Calculated properties

## ZnPtO3 in R-3
vdW-DF-cx results
conventional cell volume (hexagonal axes, Z = 6): 325.5 Å³

## LuAg4 in I4/m
HSE06 hybrid DFT results
volume of the conventional unit cell (10 atoms): 191.3 Å³

## La3ScSb5 in P63/mcm
r2SCAN+rVV10 results
volume of the unit cell: 512.3 Å³
number of formula units Z: 2
volume per atom: 28.46 Å³

## L11 CoPt
GGA-PBE results
unit-cell volume (hexagonal axes, 6 atoms): 81.69 Å³
volume per atom: 13.62 Å³

## U4Ir4TlIn in P4/m
GGA-PBEsol results
volume of the unit cell (10 atoms): 200.9 Å³

## K2NaYCl6 in R-3
GGA-PBEsol results
volume of the unit cell (hexagonal axes): 856.7 Å³
number of atoms in the cell: 30
volume per atom: 28.56 Å³

## Ba2Pd4AuGe3 in P-4m2
r2SCAN meta-GGA results
volume of the unit cell (Z = 1): 214.2 Å³
volume per atom: 21.42 Å³

## ZrRu in Cmcm
optPBE-vdW results
volume of the conventional unit cell: 287.2 Å³
number of atoms in the cell: 16
volume per atom: 17.95 Å³